## NaBaHgSb [F-43m], on the lattice of NaCaHgSb
HSE06 hybrid DFT results
calculated band gap: 0.97 eV

## silica [I41/amd, No. 141]
SCAN+rVV10 results
calculated band gap: 6.36 eV
experimental value: SiO2 (phase not stated): band gap = 9.0 eV (300 K)